Simulation summary

r2SCAN predicts that the (60-1) surface of Fe13Ge2 (C2/m) has a surface energy σ of 2.18 J m-2.
r2SCAN predicts that Y5Co5Ga (Cmcm) has a zz component of the Ga electric-field-gradient tensor in its principal axis system of 6.34 ×10²¹ V/m², an electric field gradient asymmetry η at the gallium nucleus of 0.86, an abs(C_Q) for Ga of 26.2 MHz and a highest-frequency Ga NQR line of 14.6 MHz.
r2SCAN gives the tetragonal Sr₂MgMn₂P₂O₂(112) surface (I4/mmm, tetragonal) a surface energy σ of 1.47 J m-2.
HSE06+SOC gives monoclinic Y₃BiO₃ (C2/m, monoclinic) an undoped electrical conductivity over relaxation time at 600 K of 0.034 ×10¹⁸ per Ω m s and an undoped electrical conductivity over relaxation time at 900 K of 0.50 ×10¹⁸ per Ω m s.
r2SCAN predicts that D019 Fe3Sn (P63/mmc) has a ρ × λ (worst axis) of 13.3 ×10⁻¹⁶ Ω m² and a current spin polarization of 73 %.
r²SCAN+SOC predicts that conduction electrons in monoclinic BaS₄O₁₃ (C2/c, monoclinic) has a (S²σ/τ)_max at T = 300 K of 3.6 ×10¹⁰ W/(m K² s), a (S²σ/τ)_max at T = 600 K of 8.3 ×10¹⁰ W/(m K² s) and a (S²σ/τ)_max at T = 900 K of 11 ×10¹⁰ W/(m K² s).
HSE06 gives tetragonal Ti₄CrPd₃ (P4/mmm, tetragonal) a computed band gap of 0.00 eV.
r2SCAN gives tetragonal Sr₂Pd₄AuGe₃ (P4̄m2, tetragonal) a mean Bader charge on strontium atoms of 1.44 e, a mean Bader charge on palladium atoms of -0.59 e, a mean Bader charge on gold atoms of -0.55 e and a mean Bader charge on germanium atoms of 0.02 e.
r2SCAN gives cubic Be₃₂TeSe₃₁ (P4̄3m, cubic) a ρ_calc of 4.27 g/cm^3, a decomposition energy (negative if stable) of 5 meV atom⁻¹ and an atomisation energy per atom of 4.08 eV/atom.
PET-MAD-S 1.6 (machine-learned potential) gives a neutral Na interstitial in Cs2NaWF6 (Fm-3m) (30-atom cell, from the pure elements) a ΔE_f of 1.38 eV.
PBEsol gives rhombohedral Ti₃Si₄C₇ (R3m, rhombohedral) (under 4.5 GPa) a volume of 11.1 Å^3/atom.
r²SCAN+rVV10 gives rhombohedral La₈P₃Se₄F (R3̄m, rhombohedral) a ρ × λ (worst axis) of 29.6 ×10⁻¹⁶ Ω m².
r2SCAN gives tetragonal CaY₂MgO (P4/mmm, tetragonal) a shortest Y–O bond length of 2.42 Å, a shortest Ca–O bond length of 2.47 Å and a shortest Ca–Mg bond length of 3.42 Å.
PBEsol+DMFT gives monoclinic Fe₄Co₄Si₃Ge (Pm, monoclinic) a largest long-lived d-shell local moment in the paramagnetic state of 1.773 μB, a maximum instantaneous local moment of a d shell of 2.282 μB and a ratio of the quasiparticle effective mass to the band mass of 2.917.
r2SCAN predicts that VAu (P4/nmm) has a volume of 16.0 Å^3/atom.
r2SCAN gives rhombohedral V₁₂Mo₂₄AlC₂₄ (R3̄, rhombohedral) (nonmagnetic calculation) a volume of 11.1 Å^3/atom.
r2SCAN gives V3Co (Pm-3n) a ρ_calc of 7.15 g/cm^3, a decomposition energy (negative if stable) of -52 meV atom⁻¹, an atomisation energy per atom of 4.85 eV/atom and an electronic density of states at the Fermi level N(E_F) of 0.50 per eV per atom.
r²SCAN+U and HSE06 predicts that tetragonal Sr₃FeSbO₇ (I4mm, tetragonal) has a high-frequency dielectric constant of 3.91, an ionic dielectric constant ε_ion of 14.8, a RI of 1.98, an optical birefringence of 0.049, a R (below E_g) of 0.108 and an electronic contribution to the polarizability of 19.3 Å³ per formula unit.
r²SCAN+U predicts that the orthorhombic BaLa₂NiO₅(010) surface (Immm, orthorhombic) (2 O termination above BaLa₂NiO) has an on-site magnetic moment μ of the outermost Ni atoms of 1.56 μB.
r2SCAN predicts that monoclinic NiPt (Cm, monoclinic) has a magnitude of the Pt spin magnetic moment with spin-orbit coupling of 0.30 μB and a net spin moment with SOC of 1.16 μB per formula unit.
r²SCANh predicts that trigonal Mg₃P₂ (P3̄m1, trigonal) has a formation enthalpy of -0.80 eV/atom. Experimentally, Mg3P2 (cubic, Ia-3) has a formation enthalpy of -466 kJ/mol, or -0.966 eV/atom.
HSE06 gives the tetragonal MnFe₅Ni₄(110) surface (P4mm, tetragonal) (d_slab = 6.9 Å) a computed band gap of 0.00 eV.
PET-OMat-S (machine-learned potential) predicts that tetragonal ordered In₄.₅Ga₀.₅Pb (P4/mmm, tetragonal) (+1% equibiaxial strain in (010)) has an elastic strain energy of -0.199 meV atom⁻¹ and an average in-plane normal stress (+ tensile, − compressive) of -0.097 GPa.
r²SCAN+SOC gives holes in Ga4Sb3As (P-43m) (remark: The undoped crystal's own electrons and holes change the coefficient by 10 μV/K or more up to 10¹⁹ per cm³ at 300 K, up to 10¹⁹ at 600 K and up to 10²⁰ at 900 K, and the second set's often at heavier doping and lower temperature too. Those values, of which some even have their sign reversed, hang on the overlap, and on giving electrons and holes the same relaxation time. r2SCAN can close a real gap. HSE06 gives these bands a gap of 0.27 eV) a Seebeck coefficient at 300 K and a carrier concentration of 1e+18 cm⁻³ of 8 μV/K, a Seebeck coefficient at 300 K and a carrier concentration of 1e+19 cm⁻³ of 89 μV/K, a Seebeck coefficient at 300 K and a carrier concentration of 1e+20 cm⁻³ of 70 μV/K and a Seebeck coefficient at 300 K and a carrier concentration of 1e+21 cm⁻³ of 26 μV/K.
r2SCAN predicts that the L21 Pd₂TiIn(110) surface has a surface energy σ of 1.41 J m-2.
r²SCAN with HSE06 band edges gives a vanadium-for-Zr substitution in orthorhombic Zr₃N₄ (Pnma, orthorhombic) (multiplicity 4, Wyckoff letter c, fractional position 0.07, 0.25, 0.12) a no. of unpaired e⁻ (charge +1) of 0.00, a no. of unpaired e⁻ (charge 0) of 1 and a no. of unpaired e⁻ (charge -1) of 2.
Meep, on r²SCAN predicts that rhombohedral Bi₃Cu₂Sb₃O₁₄ (R3̄m, rhombohedral) has a wire-grid polarizer extinction ratio at 365 nm of 4.6 dB and a TM transmittance of the wire-grid polarizer at 365 nm of 88 %.
r2SCAN predicts that tetragonal FeNi₂Pt₆ (P4₂/mnm, tetragonal) has a Fe 3d partial density of states at the Fermi level per eV per Fe atom of 0.20, a Ni 3d partial density of states at the Fermi level per eV per Ni atom of 0.81 and a Pt 5d partial density of states at the Fermi level per eV per Pt atom of 0.49.
PET-MAD-S 1.6+D3(BJ) (machine-learned potential) predicts that tetragonal CuBS₂ (I4̄2d, tetragonal) has a volume of 13.9 Å^3/atom.
r2SCAN gives hexagonal Pt₂InBi (P6̄m2, hexagonal) a formation enthalpy of -0.46 eV/atom.
r²SCAN+rVV10 predicts that tetragonal CdBeSe₂ (I4̄2d, tetragonal) has an electron effective mass in the lightest direction of 0.19 m0, a heaviest principal electron mass of 0.22 m0, an interband spacing to the next-higher band at the electron band edge of 0.67 eV, a minimum energy separation to the next conduction band for states near the CBM of 0.61 eV, an energy separation between the CBM and the opposite-spin conduction band edge of 0.00 eV and an effective hole mass m_h* along the direction of smallest mass of 0.60 m0.
HSE06+D3(BJ) gives 6R-TaSe₂ (+1% equibiaxial strain in (0001)) a computed band gap of 0.00 eV. Measurements on unstrained TaSe2 (2H, P63/mmc) find a band gap of 0 eV (a metal, no gap).